Compound; Symmetry; Case; Theory; Result
Ho3NiGe2; #62; -; r2SCAN meta-GGA; "D_calc 8.92 g/cm³; energy relative to the most stable decomposition products -15 meV atom⁻¹; N(EF) 0.44 per eV per atom"
Fe2ReAl; P4/mmm; -; r2SCAN meta-GGA; "D_calc 10.49 g/cm³; energy relative to the most stable decomposition products 68 meV atom⁻¹; cohesive energy (E_coh) 5.26 eV atom⁻¹; N(EF) 0.24 per eV per atom"
K2PtBi2; #14; -; r2SCAN+rVV10; "D_calc 7.65 g/cm³; energy relative to the most stable decomposition products -2 meV atom⁻¹; cohesive energy (E_coh) 3.04 eV atom⁻¹"
Ta4Co3Sn4; P-43m; no spin; r2SCAN meta-GGA; "D_calc 11.31 g/cm³; cohesive energy (E_coh) 5.37 eV atom⁻¹; N(EF) 0.24 per eV per atom"
NaLiZnTe2; P3m1; -; r2SCAN+rVV10; "D_calc 4.53 g/cm³; energy relative to the most stable decomposition products 17 meV atom⁻¹; cohesive energy (E_coh) 2.79 eV atom⁻¹"
CsCuO2; #63; -; r2SCAN+rVV10; "D_calc 4.44 g/cm³; energy relative to the most stable decomposition products -55 meV atom⁻¹; cohesive energy (E_coh) 3.82 eV atom⁻¹"
Ca6PbSn2; #164; -; r2SCAN meta-GGA; "D_calc 3.51 g/cm³; energy relative to the most stable decomposition products 13 meV atom⁻¹; cohesive energy (E_coh) 3.16 eV atom⁻¹"
KAu(SO4)2; #15; -; r2SCAN+rVV10; "D_calc 4.42 g/cm³; energy relative to the most stable decomposition products -42 meV atom⁻¹; cohesive energy (E_coh) 4.17 eV atom⁻¹"
Cu2NiSnO4; #10; -; r2SCAN+U; "D_calc 6.29 g/cm³; energy relative to the most stable decomposition products 17 meV atom⁻¹"
ZnHgSe2; #156; -; r2SCAN meta-GGA; "D_calc 6.757 g/cm³; avg. NN distance rNN 2.513 Å; unit cell dimension a 4.166 Å; lattice parameter c 6.931 Å; average Zn-site bond length (4 nearest neighbors) 2.498 Å"
MnIr2; Pnma; -; r2SCAN meta-GGA; "D_calc 17.56 g/cm³; cohesive energy (E_coh) 6.12 eV atom⁻¹; N(EF) 0.77 per eV per atom"
Zr5Ge3B; #193; -; r2SCAN meta-GGA; "D_calc 7.01 g/cm³; energy relative to the most stable decomposition products 20 meV atom⁻¹; cohesive energy (E_coh) 6.05 eV atom⁻¹; N(EF) 0.54 per eV per atom"